Simulation summary

Au2PtSc [P4mm]
functional: DFT-r2SCAN
states at the Fermi level per eV per atom of its element (Sc 3d): 0.34
states at the Fermi level per eV per atom of its element (Pt 5d): 0.12
states at the Fermi level per eV per atom of its element (Au 5d): 0.034

Ag/GaSb(100)
functional: DFT-r2SCAN
interface energy: 0.653 J/m²

As2BaCu2O8 [P2_1/c]
functional: DFT-r2SCAN
magnetic moment: 0.00 μB per atom

GaIn2O6Sc [R3]
functional: DFT-PBEsol
elastic constant C44: 67.75 GPa
Poisson's ratio (Hill average): 0.328
longitudinal speed of sound in a polycrystal: 6.620 km/s
transverse speed of sound in a polycrystal: 3.349 km/s
elastic Debye temperature: 492.5 K

Au3TaTe4 [P-43m]
functional: DFT-PBEsol
remark: doubtful: two programs disagree under PBEsol
mean linear thermal expansion coefficient at 300 K: 8.740 10⁻⁶/K

BaCa2Se3 [P-3m1]
functional: r²SCAN+rVV10
quadrupole coupling size (Ca): 0.404 MHz
highest NQR line (Ca): 0.087 MHz

AgF6Ir [C2/m]
functional: DFT-HSE06
sizes of the largest moments within atomic spheres (Ir): 0.93 μB
sizes of the largest moments within atomic spheres (F): 0.14 μB

CdCrO4 [Cmcm], conduction electrons
functional: r²SCAN + SOC
Seebeck coefficient at 900 K (doping 1e+18 per cm³): -816 μV/K
Seebeck coefficient at 900 K (doping 1e+19 per cm³): -617 μV/K
Seebeck coefficient at 900 K (doping 1e+20 per cm³): -419 μV/K
Seebeck coefficient at 900 K (doping 1e+21 per cm³): -227 μV/K

Ni6Pt [C2/m]
functional: DFT-r2SCAN
nearest neighbours (Ni–Ni): 2.44 Å
nearest neighbours (Ni–Pt): 2.57 Å

CsSe3Te [P2_1/c], substitutional As impurity at the Se site (As_Se), 4e site (0.45, 0.2, 0.58)
functional: r²SCAN+rVV10 with HSE06 band edges
remark: further charges may be stable
unpaired electrons (charge 0): 1
unpaired electrons (charge -1): 0.00

PdSe3Y4 [Cmmm]
functional: DFT-r2SCAN
formation energy: -1.73 eV per atom

amorphous Ge23Sb22Se55
functional: r²SCAN+rVV10
remark: a learned potential made the glass
density: 4.954 g/cm³
Young's modulus: 20.924 GPa
mean coordination: 2.743
mean bond length: 2.543 Å
formation energy: -0.153 eV/atom

Al2BaSe2Te2 [Cccm], calculated at 300 K
functional: r²SCAN+rVV10
median speed (heat carriers along the worst direction): 1.3 km/s
median lifetime (heat carriers along the worst direction): 13 ps

Si(110)/CuBr(110) heterointerface
functional: r²SCAN+rVV10 with dielectric-dependent hybrid r²SCAN band edges
remark: this method missed its lab check
valence offset (film less substrate): 0.43 eV
conduction offset (film less substrate): -1.13 eV

Ni9AlSn2 [P4/mmm]
functional: DFT-r2SCAN
states at Fermi level with spin-orbit coupling: 0.49 per eV per atom

non-crystalline Si0.95Al0.05O0.907N0.712
functional: r²SCAN+rVV10
remark: a learned potential made the glass; this method failed its lab check; its conductivities tend to be low
Allen-Feldman thermal conductivity (600 K): 1.36 W/(m K)

Ca6GeO8 [Fm-3m]
functional: DFT-r2SCAN
volume: 13.8 Å³ per atom

CdTe, vacancy-Cl pair (V_Te–Cl_Te)
functional: DFT-HSE06
remark: the host may rearrange around Cl_Te–v_Te(+1)
transition level above valence band (+3/+1): 0.70 eV
transition level below conduction band (+3/+1): 0.82 eV

AuNiTi2 [P4mm], biaxially strained by +2.4% in the (100) plane, cell otherwise fixed
functional: MACE-MPA-0 (machine-learned potential)
lowest optical phonon at the zone centre (negative if imaginary): 103.9 cm⁻¹

CSc3Zn [Pm-3m]
functional: DFT-r2SCAN
volume: 18.2 Å³ per atom

kotoite-type B2Mg3O6, vacancy on the O sublattice (V_O), 8h site at (0.2, 0.7, 0.36), under the most favorable growth conditions for the defect
functional: r²SCAN with HSE06 band edges
formation energy with Fermi level at valence band top (charge +2): -5.14 eV
formation energy with Fermi level at valence band top (charge +1): -1.19 eV
formation energy with Fermi level at valence band top (charge 0): 2.41 eV
formation energy with Fermi level at valence band top (charge -1): 8.65 eV
formation energy with Fermi level at valence band top (charge -2): 15.10 eV

Na2CdGe2S6 [Cc]
functional: AMSET (on r²SCAN's bands)
mobility of electrons in the photodiode: 13.3 cm²/(V s)
mobility of holes in the photodiode: 5.4 cm²/(V s)

Tutton salt Cs2Fe(SO4)2·6H2O, (010) face, terminated by O over OH
functional: r²SCAN+U
empty surface states below conduction bottom: 0.27 eV
tensile surface stress averaged over directions: 0.4 N/m

C3Si2W [Imm2]
functional: r²SCAN+SOC
density of states within about 0.2 eV of the Fermi level: 0.355 states/eV per atom